{"formula": "Pd12Ga3Sb", "sg": "P4/mmm", "xc": "r2SCAN", "calculated VBM–CBM gap [eV]": 0.0}
{"formula": "orthorhombic InLa3Mg2", "sg": "Cmmm", "xc": "MACE-MPA-0 (machine-learned potential)", "remark": "without LO-TO splitting", "highest Γ-point phonon frequency [1/cm]": 194}
{"formula": "tetragonal Cu4FeS4", "sg": "I-42m", "case": "P = 4.5 GPa", "xc": "PBEsol+DMFT", "calculated VBM–CBM gap [eV]": 0.0}
{"formula": "monoclinic NaN3", "xc": "HSE06", "energy at which optical absorption first reaches 10 per micrometre [eV]": 6.025, "R(589 nm) [%]": 7.584, "n at 589 nm": 1.760, "imaginary part of the refractive index at 589 nm": 0.000, "n at 193 nm": 3.406, "imaginary part of the refractive index at 193 nm": 0.820, "measured": "NaN3 (R-3m): refractive index = 1.52 (along c)"}